Calculated properties

| formula | symmetry | functional | unit cell volume (9 atoms) [Å³] |
|---|---|---|---|
| SiO2 | P6222 | LDA | 122.5 |